Simulation summary

When Ba2GaBi3 [Pmm2] is calculated with r2SCAN+rVV10, the permittivity at 633 nm (ε1) is 5.1 and the permittivity at 633 nm (ε2) is 15. When CaY3Pt2 [Pmc21] is calculated with r²SCAN, the permittivity at 633 nm (ε1) is -2.9 and the permittivity at 633 nm (ε2) is 18.